First-principles data

| compound | space group | method | result |
|---|---|---|---|
| PbCdI4 | P4/mmm | optB88-vdW | unit-cell volume 234.2 Å³; number of formula units Z 1 |
| Li$_{2}$CoMn$_{3}$O$_{8}$ | R3m, rhombohedral | SevenNet-0 (machine-learned potential) | unit-cell volume (hexagonal axes, 42 atoms) 430.0 Å³; volume per atom 10.24 Å³ |
| graphite (C) | P6$_{3}$/mmc, hexagonal | r2SCAN+rVV10 | unit-cell volume 34.80 Å³; number of atoms in the cell 4 |
| InBiS$_{2}$ | R$\bar{3}$m, rhombohedral | r²SCAN | unit-cell volume (hexagonal axes, Z = 3) 314.8 Å³ |